First-principles data

r²SCAN run on Ca2In (No. 62) finished: unit cell volume (12 atoms) = 386.8 Å³
MACE-MPA-0 (machine-learned potential) run on Fe4B3 (No. 15) finished: unit cell volume (28 atoms) = 238.2 Å³, volume per atom = 8.505 Å³
GGA-PBEsol run on Y2Ga3Al3 (R-3m) finished: conventional cell volume (hexagonal axes) = 902.9 Å³, number of formula units Z = 6
SevenNet-l3i5 (machine-learned potential) run on LaAuGe (No. 186) finished: cell volume V (6 atoms) = 145.2 Å³
r²SCAN run on U6Co12Ge4C (No. 229) finished: cell volume V (Z = 2) = 662.4 Å³
LAK run on Mg3InN (Pm-3m) finished: unit cell volume (Z = 1) = 83.64 Å³
GGA-PBEsol run on MgS (No. 186) finished: unit cell volume (16 atoms) = 361.0 Å³, volume per atom = 22.57 Å³
r²SCAN run on MgAl5 (No. 187) finished: cell volume V (Z = 1) = 101.2 Å³
r²SCAN run on PtRh2O4 (No. 131) finished: cell volume (Z = 2) = 170.9 Å³
GGA-PBEsol run on Au6CdZrSe6 (R3) finished: cell volume (hexagonal axes) = 1017 Å³, number of formula units Z = 3
MS-PBEl run on Ga2GeSe (No. 122) finished: unit cell volume (Z = 4) = 389.0 Å³
MACE-MPA-0+D3(BJ) (machine-learned potential) run on Sb2Se3 (No. 62) finished: cell volume = 547.5 Å³, number of formula units Z = 4
GGA-PBE run on GeBi2Te4 (No. 119) finished: unit cell volume = 476.4 Å³, number of formula units Z = 2, volume per atom = 34.03 Å³
r²SCAN run on OsAl (No. 221) finished: unit cell volume = 26.92 Å³, number of atoms in the cell = 2, volume per atom = 13.46 Å³
r²SCAN run on PdSiSe (No. 29) finished: cell volume = 214.6 Å³, number of formula units Z = 4
optB88-vdW run on Nb2SSe3 (No. 156) finished: unit-cell volume (6 atoms) = 132.0 Å³